Calculated properties

r²SCAN predicts that KB₅O₇(OH)₂ (No. 14) has an energy above the convex hull of 0.0 meV per atom, a cohesion energy of 5.98 eV/atom and a crystallographic density Dx of 2.13 g cm⁻³.